First-principles data

Q: What does EAM (force field) give for AgAl7 (space group Pmmm)?
A: The unit cell volume (Z = 1) is 133.2 Å³.

Q: What does TPSS give for Ca6SnSe2S6 (space group Fm-3m)?
A: The unit cell volume (60 atoms) is 1526 Å³ and the volume per atom is 25.44 Å³.

Q: What does DFT (PBEsol) give for Ba2Ir3Pt (space group Cm)?
A: The unit cell volume (Z = 4) is 479.6 Å³ and the volume per atom is 19.98 Å³.

Task: estimate the r2SCAN meta-GGA result for KIr₂Si₂ (space group I4/mmm).
Answer: unit cell volume (10 atoms) 185.3 Å³

Q: What does r2SCAN+rVV10 give for La2PdAg2Bi4 (space group P21/m)?
A: The unit cell volume (Z = 8) is 1900 Å³ and the volume per atom is 26.39 Å³.

Q: What does HSE06 hybrid DFT give for InGaAlAs₃ (space group C222₁)?
A: The unit cell volume (24 atoms) is 591.0 Å³.

Task: estimate the PET-OMat-S (machine-learned potential) result for Sr₂MnBiO₆ (space group Fm3̄m).
Answer: unit cell volume (40 atoms) 553.0 Å³

Q: What does r2SCAN meta-GGA give for Na₂C₂ (space group I4₁/acd)?
A: The unit cell volume (32 atoms) is 565.8 Å³ and the volume per atom is 17.68 Å³.

Task: estimate the DFT (PBEsol) result for VWSi₄ (space group Cmmm).
Answer: unit cell volume (12 atoms) 156.7 Å³ and volume per atom 13.06 Å³

Task: estimate the CHGNet 0.3.0 (machine-learned potential) result for A15 V₃Sn.
Answer: unit cell volume (8 atoms) 122.8 Å³ and volume per atom 15.35 Å³

Task: estimate the r2SCAN meta-GGA result for MgSe2 (space group P63/mmc).
Answer: unit cell volume (Z = 2) 148.2 Å³

Task: estimate the r2SCAN+rVV10 result for Ba₃TeF₄ (space group P4/mmm).
Answer: unit cell volume (Z = 1) 190.3 Å³

Q: What does r2SCAN meta-GGA give for ordered Cd₀.₅Mg₀.₅S₀.₂₅Se₀.₇₅ (space group Amm2)?
A: The unit cell volume (16 atoms) is 425.6 Å³ and the volume per atom is 26.60 Å³.

Task: estimate the AM05 result for Au.
Answer: unit cell volume (4 atoms) 67.84 Å³

Task: estimate the r2SCAN+rVV10 result for IBrCl (space group C2/m).
Answer: unit cell volume (Z = 4) 426.8 Å³ and volume per atom 35.57 Å³

Q: What does DFT-LDA give for alpha-cristobalite SiO₂?
A: The unit cell volume is 166.1 Å³ and the number of atoms in the cell is 12.

Q: What does r2SCAN meta-GGA give for Li₆MgMoO₆F₂ (space group Immm)?
A: The unit cell volume is 277.4 Å³, the number of formula units Z is 2 and the volume per atom is 8.670 Å³.

Task: estimate the r2SCAN meta-GGA result for Y₄MgRu₂Ag (space group R3̄m).
Answer: unit cell volume (hexagonal axes) 525.1 Å³, number of formula units Z 3 and volume per atom 21.88 Å³

Q: What does r2SCANh give for InGeTe (space group R3̄m)?
A: The unit cell volume (hexagonal axes, 18 atoms) is 576.7 Å³.

Task: estimate the r2SCAN meta-GGA result for TiNbMoGa (space group P4mm).
Answer: unit cell volume (4 atoms) 64.58 Å³

Task: estimate the r2SCAN+U result for K5PuO5 (space group C2/c).
Answer: unit cell volume (44 atoms) 871.6 Å³

Q: What does r2SCAN meta-GGA give for SrZnSnSe₄ (space group Fdd2)?
A: The unit cell volume is 6373 Å³ and the number of atoms in the cell is 224.

Q: What does r2SCAN meta-GGA give for In₃AlGaPAs₄ (space group C2)?
A: The unit cell volume is 1021 Å³ and the number of formula units Z is 4.

Task: estimate the PET-OMat-S (machine-learned potential) result for MgSc₂Pd₃ (space group P4/mmm).
Answer: unit cell volume 105.7 Å³, number of formula units Z 1 and volume per atom 17.62 Å³